With optB86b-vdW, we obtain for intermetallic Pt3Zn2Ga in Pmmm a total spin moment per formula unit of 0.00 μB.